Computed values

Compound & Space group & Functional & Result \\
\hline
LiNbO3 & P4mm & PET-OMAD-S (machine-learned potential) & cell volume V 62.35 Å³; number of atoms in the cell 5 \\
cubic barium difluoride & - & PBEsol & cell volume V 235.8 Å³; number of atoms in the cell 12 \\
HgIn$_{2}$Se$_{2}$Te$_{2}$ & C2, no. 5 & PET-OMat-S (machine-learned potential) & cell volume V 477.1 Å³; number of atoms in the cell 14 \\
RbMgCrI6 & P312 & PBEsol & cell volume V (Z = 1) 369.7 Å³ \\
PbCdS$_{2}$ & P3m1, no. 156 & PET-MAD-S 1.6 (machine-learned potential) & cell volume V 119.5 Å³; number of atoms in the cell 4 \\
MoFeB & Fmmm, no. 69 & SevenNet-0 (machine-learned potential) & cell volume V (24 atoms) 260.8 Å³ \\
Au2ZnGeS4 & I-42m & PBE & cell volume V 350.4 Å³; number of formula units Z 2; volume per atom 21.90 Å³ \\
indium trifluoride & R$\bar{3}$c, no. 167 & PBE & cell volume V (hexagonal axes, 24 atoms) 394.1 Å³; volume per atom 16.42 Å³ \\
HfRh3B & Pm-3m & r²SCAN & cell volume V (5 atoms) 68.73 Å³; volume per atom 13.75 Å³ \\
elemental silicon & C2/m, no. 12 & r²SCAN & cell volume V 336.2 Å³; number of atoms in the cell 16; volume per atom 21.01 Å³ \\
Ru$_{2}$Co$_{2}$Ni & R3m, no. 160 & SevenNet-l3i5 (machine-learned potential) & cell volume V (hexagonal axes, Z = 3) 186.7 Å³ \\
MgSn$_{2}$Sb$_{2}$ & Cmc2$_{1}$, no. 36 & PET-MAD-S 1.6 (machine-learned potential) & cell volume V 578.6 Å³; number of atoms in the cell 20 \\
Sn$_{3}$Ge$_{2}$Si & Cm, no. 8 & r²SCAN & cell volume V (12 atoms) 337.5 Å³; volume per atom 28.12 Å³ \\
Ti6C5 & P-3m1 & PBEsol & cell volume V (11 atoms) 118.2 Å³ \\
CrIr$_{5}$ & P$\bar{6}$2m, no. 189 & PBEsol & cell volume V (Z = 1) 81.64 Å³ \\
Si$_{4}$GeSn$_{3}$ & P2, no. 3 & GFN1-xTB (tight binding) & cell volume V (8 atoms) 198.2 Å³ \\
NaRbKAs & F$\bar{4}$3m, no. 216 & SCAN & cell volume V 532.4 Å³; number of formula units Z 4 \\
Ba$_{4}$Ag$_{3}$Ge$_{20}$ & Pm$\bar{3}$n, no. 223 & LAK & cell volume V 1374 Å³; number of formula units Z 2 \\
Li$_{2}$NaAuO & P4/mmm, no. 123 & HSE06 & cell volume V (5 atoms) 73.63 Å³ \\
AuSn & I4/mmm, no. 139 & vdW-DF3-opt2 & cell volume V 187.3 Å³; number of atoms in the cell 8 \\
θ-aluminum(III) oxide & C2/m, no. 12 & PBEsol & cell volume V (20 atoms) 188.8 Å³; volume per atom 9.439 Å³ \\
La2Pt6Al & P-3m1 & r²SCAN & cell volume V (9 atoms) 171.1 Å³ \\
Cs$_{2}$SnBr$_{2}$F$_{4}$ & I4/mmm, no. 139 & r²SCAN+rVV10 & cell volume V 443.0 Å³; number of atoms in the cell 18 \\
Ba$_{3}$Cu$_{2}$O$_{6}$ & I4/mmm, no. 139 & r²SCAN & cell volume V 335.1 Å³; number of formula units Z 2; volume per atom 15.23 Å³ \\
Ba3SrZr2Re2O12 & Pn-3m & r²SCAN & cell volume V 554.4 Å³; number of atoms in the cell 40 \\
ZrTaW$_{2}$Ge$_{2}$ & P4mm, no. 99 & r²SCAN-L & cell volume V (Z = 1) 102.9 Å³ \\
Na$_{4}$Cd$_{2}$CS$_{2}$ & P4/mmm, no. 123 & PBE & cell volume V (Z = 1) 191.8 Å³; volume per atom 21.31 Å³ \\
Sn2AsSe4 & Cc & r²SCAN+rVV10 & cell volume V (28 atoms) 761.6 Å³ \\
Ba$_{2}$IrO$_{4}$ & I4/mmm, no. 139 & SevenNet-l3i5 (machine-learned potential) & cell volume V 223.5 Å³; number of formula units Z 2 \\
SnZnO2 & R3m & PBEsol & cell volume V (hexagonal axes, 24 atoms) 345.9 Å³ \\
L10 NiPd & P4/mmm, no. 123 & EAM (force field) & cell volume V 26.27 Å³; number of atoms in the cell 2; volume per atom 13.13 Å³ \\
Ba2Pu2O7 & Imma & r²SCAN & cell volume V 744.9 Å³; number of formula units Z 4 \\